(Zr0.58Si0.23Ti0.19)O2 glass
functional: r2SCAN+rVV10
remark: a learned potential made the glass
ion-clamped dielectric constant: 4.17
static relative permittivity: 17.6

amorphous Ga40Sn33In27 oxide
functional: r2SCAN+rVV10
remark: a learned potential made the glass
ion-clamped dielectric constant: 4.06
static relative permittivity: 13.6